First-principles data

Hf2Co2Au [P4/mbm] was studied in GGA-PBEsol, where its volume of the conventional unit cell (10 atoms) equals 153.6 Å³.
Within GGA-PBEsol, Zr2V2Si3 [C2/m] is found to have a volume of the conventional unit cell of 218.4 Å³, a number of atoms in the cell of 14 and a volume per atom of 15.60 Å³.
Within RPBE, B19 PdTi [Pmma] is found to have a volume of the conventional unit cell of 64.60 Å³ and a number of formula units Z of 2.
Within AM05, body-centered cubic Pt is found to have a volume of the conventional unit cell of 30.21 Å³ and a number of atoms in the cell of 2.
Within r2SCAN meta-GGA, Sc₄O₅S [P-3m1] is found to have a volume of the conventional unit cell of 121.9 Å³ and a number of formula units Z of 1.
Within r2SCAN meta-GGA, SnAgPd₂ [P4/mmm] is found to have a volume of the conventional unit cell of 135.0 Å³ and a number of formula units Z of 2.
ZnHg₃S₄ [P-43m] was studied in r2SCAN+rVV10, where its volume of the conventional unit cell equals 190.9 Å³, its number of formula units Z equals 1 and its volume per atom equals 23.86 Å³.
Within r2SCAN meta-GGA, Al₃Pt₂ [P-3m1] is found to have a volume of the conventional unit cell (Z = 1) of 79.70 Å³.
Within HSE06 hybrid DFT, TlLi₂AsCl₆ [R-3] is found to have a volume of the conventional unit cell (hexagonal axes) of 814.2 Å³ and a number of formula units Z of 3.
Y2AsN [P4/mmm] was studied in HSE06 hybrid DFT, where its volume of the conventional unit cell (Z = 1) equals 79.36 Å³ and its volume per atom equals 19.84 Å³.
Sn₂Tl₂S₃ [C2/c] was studied in r2SCAN+rVV10, where its volume of the conventional unit cell (Z = 4) equals 765.5 Å³.
Within SevenNet-0+D3(BJ) (machine-learned potential), Na₂TeO₄ [I-42m] is found to have a volume of the conventional unit cell of 265.9 Å³ and a number of atoms in the cell of 14.
WO₃ [Pbcm] was studied in HSE06 hybrid DFT, where its volume of the conventional unit cell (16 atoms) equals 222.0 Å³.
Within r2SCANh, Sn₈Ti₁₅ZrO₄₈ [C2] is found to have a volume of the conventional unit cell of 1548 Å³ and a number of formula units Z of 2.
ordered NaZnP₀.₅As₀.₅ [P-6m2] was studied in PET-OMat-S (machine-learned potential), where its volume of the conventional unit cell (6 atoms) equals 130.0 Å³ and its volume per atom equals 21.66 Å³.
Be₄CaSiP₂ [R-3m] was studied in r2SCAN meta-GGA, where its volume of the conventional unit cell (hexagonal axes) equals 350.4 Å³ and its number of atoms in the cell equals 24.
HgCd₂S₂Te [Imm2] was studied in mBEEF, where its volume of the conventional unit cell (12 atoms) equals 345.3 Å³.
Tl₂ScYSe₄ [P1] was studied in PET-MAD-S 1.6 (machine-learned potential), where its volume of the conventional unit cell (24 atoms) equals 664.2 Å³.
Within GGA-PBEsol, CaSiSe₃ [Pm-3m] is found to have a volume of the conventional unit cell (5 atoms) of 114.1 Å³.
Within r2SCAN+SOC, YSrSi₄ [I-4m2] is found to have a volume of the conventional unit cell of 253.9 Å³ and a number of atoms in the cell of 12.
Within HSE06 hybrid DFT, BaMn2Bi2 [I4/mmm] is found to have a volume of the conventional unit cell (10 atoms) of 307.4 Å³.
NbWCo4 [P-6m2] was studied in SevenNet-l3i5 (machine-learned potential), where its volume of the conventional unit cell equals 148.9 Å³ and its number of atoms in the cell equals 12.
Within r2SCAN+rVV10, CrAlPtSe₄ [P2/m] is found to have a volume of the conventional unit cell (56 atoms) of 1221 Å³.
Within rev-vdW-DF2, 4H-SnS2 [P63mc] is found to have a volume of the conventional unit cell of 139.8 Å³ and a number of formula units Z of 2.